[DFT (r2SCAN)] AgPt3Pd12 (P4/mmm): Pd-4d N(EF) per eV per Pd atom = 1.27, Pt-5d N(EF) per eV per Pt atom = 1.50, Ag-4d N(EF) per eV per Ag atom = 0.13
[r2SCAN+U] CoGa2F9 (C2/m): abs(CQ) for Ga = 9.06 MHz, highest pure quadrupole resonance frequency of gallium = 4.53 MHz
[vdW-DF-C09] ZnCs3F6 (P-1): ΔHf = -2.68 eV per atom
[DFT (r2SCAN)] Pb3InZr5 (P6_3/mcm): electric field gradient Vzz at In = 6.51 ×10²¹ V/m², indium electric field gradient (EFG) asymmetry parameter = 0.00, abs(CQ) for In = 122 MHz, highest pure quadrupole resonance frequency of indium = 20.3 MHz, electric field gradient Vzz at Pb = -13.3 ×10²¹ V/m², lead electric field gradient (EFG) asymmetry parameter = 0.73